Calculated properties

| compound | space group | functional | result |
|---|---|---|---|
| Na2AuBi3ZrS8 | C2/m | hybrid DFT (HSE06) | unit cell volume (Z = 2) 740.4 Å³ |
| ZnGa2SnO6 | R3 | DFT (PBEsol) | unit cell volume (hexagonal axes) 315.7 Å³; number of atoms in the cell 30; volume per atom 10.52 Å³ |
| ScRu5Ga6 | Immm | DFT (r2SCAN) | unit cell volume (Z = 2) 339.1 Å³; volume per atom 14.13 Å³ |
| Ca2Mg5Ag5 | Pmmm | DFT (r2SCAN) | unit cell volume 267.4 Å³; number of formula units Z 1 |
| tolbachite (CuCl2) | - | r²SCAN+rVV10 | unit cell volume (Z = 2) 126.2 Å³ |
| MnTlSn | I4mm | MACE-MPA-0 (machine-learned potential) | unit cell volume 141.2 Å³; number of formula units Z 2 |
| AuCu9Sn2 | P3m1 | DFT (PBE) | unit cell volume 183.3 Å³; number of formula units Z 1 |
| Ag8ScAl7O16 | P1 | DFT (r2SCAN) | unit cell volume (32 atoms) 417.3 Å³ |